Q: What does r2SCAN+rVV10 give for AgIn₄SnSe₈ (R3m)?
A: The reflectance (λ = 450 nm) is 32 %, the reflectance (λ = 550 nm) is 29 %, the reflectance (λ = 633 nm) is 26 % and the reflectance (λ = 650 nm) is 26 %.

Q: What does DFT-r2SCAN give for KPdBrF₂ (Cmcm)?
A: The reflectance (λ = 450 nm) is 47 %, the reflectance (λ = 550 nm) is 56 %, the reflectance (λ = 633 nm) is 55 % and the reflectance (λ = 650 nm) is 56 %.